Computed values

BaZnSb₂O₅ [C2/c] was studied in r2SCAN meta-GGA, where its ρ equals 5.22 g/cm^3, its ΔE vs. competing phases equals 37 meV atom⁻¹ and its cohesive energy equals 4.40 eV atom⁻¹.
Within r2SCAN+rVV10, Zn₂BeTe₃ [Cc] is found to have a ρ of 5.55 g/cm^3, a ΔE vs. competing phases of 7 meV atom⁻¹ and a cohesive energy of 2.96 eV atom⁻¹.
WSi2O6 [C2/c] was studied in r2SCAN+U, where its ρ equals 5.02 g/cm^3 and its ΔE vs. competing phases equals 84 meV atom⁻¹.
Zr₇TiNi₄ [Imma] was studied in DFT (PBEsol), where its ρ equals 7.30 g/cm^3, its ΔE vs. competing phases equals 81 meV atom⁻¹ and its density of states at the Fermi level equals 1.36 per eV per atom.
Within r2SCAN meta-GGA, SmAu₄Al₆ [I4/mmm] is found to have a ρ of 8.76 g/cm^3, a ΔE vs. competing phases of 7 meV atom⁻¹ and a density of states at the Fermi level of 0.32 per eV per atom.
Al₂Ga₂N₂AsSb [Pmm2] was studied in r2SCAN meta-GGA, where its ρ equals 4.832 g/cm^3, its mean nearest-neighbour distance equals 2.126 Å, its lattice parameter a equals 3.190 Å, its lattice parameter b equals 8.258 Å, its cell parameter along the c axis equals 5.455 Å and its average bond length from Al to its 2 closest atoms equals 1.846 Å.
Within r2SCAN meta-GGA, Ga₂Sn₂O₇ [I4/m] is found to have a ρ of 6.04 g/cm^3, a ΔE vs. competing phases of 19 meV atom⁻¹ and a cohesive energy of 4.87 eV atom⁻¹.
Fe₃Al₂ [Fdd2] was studied in r2SCAN meta-GGA, where its ρ equals 5.81 g/cm^3, its ΔE vs. competing phases equals 82 meV atom⁻¹, its cohesive energy equals 4.39 eV atom⁻¹ and its density of states at the Fermi level equals 0.48 per eV per atom.
Within r2SCAN meta-GGA, La₃W₂N₆ [I4/mmm] (remark: elastically unstable) is found to have a ρ of 8.99 g/cm^3.
Within r2SCAN+U, Mg₃CdV₄F₁₆ [Cmmm] is found to have a ρ of 3.93 g/cm^3 and a ΔE vs. competing phases of 16 meV atom⁻¹.
TbGa₃ [P6₃/mmc] was studied in r2SCAN meta-GGA, where its ρ equals 7.98 g/cm^3, its ΔE vs. competing phases equals -5 meV atom⁻¹ and its density of states at the Fermi level equals 0.25 per eV per atom.
Within r2SCAN meta-GGA, V2S3 [P21/m] is found to have a ρ of 3.81 g/cm^3, a ΔE vs. competing phases of 18 meV atom⁻¹ and a cohesive energy of 4.86 eV atom⁻¹. In the lab, V2S3 (phase not stated) shows a density of 4.7 g/cm³ (specific gravity).
Within r2SCAN+rVV10, yttrium monocarbide [I4/mmm] is found to have a ρ of 4.77 g/cm^3, a ΔE vs. competing phases of 296 meV atom⁻¹, a cohesive energy of 6.21 eV atom⁻¹ and a density of states at the Fermi level of 0.37 per eV per atom.
Cu2MoO4 [P4/nbm] was studied in r2SCAN+U, where its ρ equals 5.09 g/cm^3 and its ΔE vs. competing phases equals 114 meV atom⁻¹.
HfIn₃ [I4/mmm] was studied in r2SCAN meta-GGA, where its ρ equals 9.860 g/cm^3, its mean nearest-neighbour distance equals 3.049 Å, its lattice parameter a equals 4.312 Å, its cell parameter along the c axis equals 18.95 Å and its average bond length from Hf to its 12 closest atoms equals 3.152 Å.
Ta₃AlSi₅ [C2] was studied in r2SCAN meta-GGA, where its ρ equals 8.91 g/cm^3, its ΔE vs. competing phases equals 10 meV atom⁻¹, its cohesive energy equals 6.09 eV atom⁻¹ and its density of states at the Fermi level equals 0.19 per eV per atom.
amorphous B51Si49 oxynitride with 33% N was studied in r2SCAN+rVV10 (remark: a learned potential made the glass), where its mass density equals 2.215 g/cm^3, its Young's modulus equals 75.460 GPa, its mean number of nearest neighbours around a cation equals 3.436, its average bond distance equals 1.553 Å and its formation energy relative to the pure elements equals -2.080 eV atom⁻¹.
Sn₂₅Sb₂S₅₁ [P3] was studied in HSE06+D3, where its ρ equals 4.71 g/cm^3 and its ΔE vs. competing phases equals 32 meV atom⁻¹.
Within r2SCAN meta-GGA, Zr₄CN [C2/m] is found to have a ρ of 6.43 g/cm^3, a ΔE vs. competing phases of 55 meV atom⁻¹, a cohesive energy of 6.88 eV atom⁻¹ and a density of states at the Fermi level of 0.70 per eV per atom.
Within r2SCAN meta-GGA, glassy Fe–Co–B (49 at.% Fe, 27 at.% Co and 24 at.% B) (remark: a learned potential made the glass) is found to have a mass density of 7.61 g/cm^3.
Within r2SCAN+rVV10, La₃ZnAlS₇ [P6₃] is found to have a ρ of 4.42 g/cm^3, a ΔE vs. competing phases of 7 meV atom⁻¹ and a cohesive energy of 5.34 eV atom⁻¹.
NdCuOTe [P4/nmm] was studied in r2SCAN+rVV10, where its ρ equals 7.47 g/cm^3 and its ΔE vs. competing phases equals 19 meV atom⁻¹.
Nb₂WMn [P4/mmm] was studied in r2SCAN meta-GGA, where its ρ equals 10.8 g/cm^3.
Within a learned potential, Si–As–Te–S glass (9 at.% Si, 13 at.% As, 22.6 at.% Te and 55.4 at.% S) is found to have a mass density of 3.271 g/cm^3, a total atom concentration of 33.456 atoms/nm³ and a mean coordination number ⟨r⟩ of 2.362.
Zr₃AlC₂ MAX phase was studied in r2SCAN meta-GGA, where its ρ equals 5.61 g/cm^3, its ΔE vs. competing phases equals 18 meV atom⁻¹, its cohesive energy equals 6.84 eV atom⁻¹ and its density of states at the Fermi level equals 0.26 per eV per atom. Experimentally, it has a density of 5.77 g/cm³ (theoretical density from lattice parameters).
Within DFT (PBEsol), manganese aluminum boride MAB phase is found to have a ρ of 5.94 g/cm^3, a ΔE vs. competing phases of -79 meV atom⁻¹ and a density of states at the Fermi level of 0.38 per eV per atom.
Within r2SCAN meta-GGA, Sc2Ti2O7 [C2/m] is found to have a ρ of 3.43 g/cm^3 and a cohesive energy of 6.95 eV atom⁻¹.
Mg₃ZnSe₂Te₂ [Pmm2] was studied in r2SCAN meta-GGA, where its ρ equals 3.979 g/cm^3, its mean nearest-neighbour distance equals 2.590 Å, its lattice parameter a equals 4.317 Å, its lattice parameter b equals 8.713 Å, its cell parameter along the c axis equals 6.119 Å and its mean bond length between the Mg site and its 4 nearest neighbours equals 2.680 Å.
Ba₂Pt₄BiSb₃ [P4̄m2] was studied in r2SCAN+rVV10, where its ρ equals 11.1 g/cm^3.
Within r2SCAN+U, Mg₁₆Ni₂₁O₄₀ [C2/m] is found to have a ρ of 5.18 g/cm^3 and a ΔE vs. competing phases of 19 meV atom⁻¹.
Within DFT (PBEsol), FeBe4Al [F-43m] is found to have a ρ of 3.74 g/cm^3, a ΔE vs. competing phases of -29 meV atom⁻¹ and a density of states at the Fermi level of 0.62 per eV per atom.
Within r2SCAN meta-GGA, NpRh₃ [Pm3̄m] is found to have a ρ of 13.9 g/cm^3.